compound, symmetry, system, functional, remark, ε(0), experimental value
Sb2O2(CO3), Cm, -, r²SCAN and r²SCAN+rVV10, -, 12.8, -
beta-gallium sesquioxide, C2/m, +2.4% biaxial strain in the (100) plane, GGA-PBEsol, -, 12.7, unstrained Ga2O3 (C2/m): static permittivity 10 (approximate)
As1 Li1 Mg1, F-43m, -, r²SCAN, -, 11.3, -
ordered RbKSe0.5S0.5, Pmn21, +1% biaxial strain in the (010) plane, r²SCAN, -, 8.2, -
N2 O11 Sr2 Ti6, Cm, -, r²SCAN, -, 34.0, -
Na1 Sb1 Te2, R3m, -, GGA-PBEsol, doubtful, 43.1, -
Al4 As2 N1 P1, P-4m2, -, GGA-PBEsol, doubtful, 13.7, -
B6 Mn1 O18 Sr6 Y1, P-1, -, r²SCAN+U and HSE06, -, 10.5, -
Ag1 F12 V2, P-1, -, r²SCAN+rVV10 and HSE06, -, 6.4, -
Cl6 Cs1 Li4 Rb1, C2/m, -, GGA-PBEsol, -, 12.1, -
PbFeO(BO3), Pnma, -, r²SCAN+U and HSE06, -, 14.2, -
La1 Mg3 Sb3, R-3, -, r²SCAN and r²SCAN+rVV10, -, 17.8, -
calciborite (CaB2O4), Pccn, -, r²SCAN, -, 7.2, -
ZnHfO3, R-3, -, GGA-PBEsol, -, 20.9, -
Ag2CrS2F, P-3m1, -, r²SCAN and PBEsol+U, -, 23.5, -
Cs2AuInH6, Cm, -, r²SCAN, -, 6.9, -